Au6 In1 Zn2 [C2/m]; r2SCAN meta-GGA; ΔE_hull: 81 meV/atom; E_coh: 2.98 eV atom⁻¹; electronic density of states at the Fermi level N(EF): 0.28 per eV per atom; γ_bare: 6.03 mJ/(mol K²); mass density: 13.76 g cm⁻³; formation energy per atom including spin-orbit coupling: -0.108 eV atom⁻¹
Ag1 Ga1 Pd1 Pt1 [P4mm]; r2SCAN meta-GGA; ΔE_hull: 38 meV/atom; E_coh: 4.32 eV atom⁻¹; electronic density of states at the Fermi level N(EF): 0.26 per eV per atom; γ_bare: 2.48 mJ/(mol K²); mass density: 13.01 g cm⁻³; formation energy per atom including spin-orbit coupling: -0.424 eV atom⁻¹
C15 ZrIr2; r2SCAN meta-GGA; ΔE_hull: 117 meV/atom; E_coh: 7.39 eV atom⁻¹; electronic density of states at the Fermi level N(EF): 0.88 per eV per atom; γ_bare: 6.24 mJ/(mol K²); mass density: 15.69 g cm⁻³; formation energy per atom including spin-orbit coupling: -0.759 eV atom⁻¹
Bi1 Sc4 Se2 [Cmcm]; r2SCAN meta-GGA; ΔE_hull: 51 meV/atom; E_coh: 4.63 eV atom⁻¹; electronic density of states at the Fermi level N(EF): 0.55 per eV per atom; γ_bare: 9.17 mJ/(mol K²); mass density: 5.71 g cm⁻³; formation energy per atom including spin-orbit coupling: -1.269 eV atom⁻¹
Cu3Au2Zn4 [C2/m]; r2SCAN meta-GGA; ΔE_hull: 11 meV/atom; E_coh: 2.86 eV atom⁻¹; electronic density of states at the Fermi level N(EF): 0.27 per eV per atom; γ_bare: 5.76 mJ/(mol K²); mass density: 11.31 g cm⁻³; formation energy per atom including spin-orbit coupling: -0.158 eV atom⁻¹
C2 Nb4 Rh1 [Cmcm]; r2SCAN meta-GGA; ΔE_hull: 43 meV/atom; E_coh: 7.19 eV atom⁻¹; electronic density of states at the Fermi level N(EF): 0.50 per eV per atom; γ_bare: 8.19 mJ/(mol K²); mass density: 8.47 g cm⁻³
Lu1 Po1 Rh1 [F-43m]; r2SCAN meta-GGA; ΔE_hull: 0.0 meV/atom; E_coh: 4.93 eV atom⁻¹; electronic density of states at the Fermi level N(EF): 0.05 per eV per atom; γ_bare: 0.36 mJ/(mol K²); mass density: 11.48 g cm⁻³; formation energy per atom including spin-orbit coupling: -0.856 eV atom⁻¹
Al1 Mg17 Zn11 [Cm]; r2SCAN meta-GGA; ΔE_hull: 31 meV/atom; E_coh: 1.75 eV atom⁻¹; electronic density of states at the Fermi level N(EF): 0.37 per eV per atom; γ_bare: 24.9 mJ/(mol K²); mass density: 3.63 g cm⁻³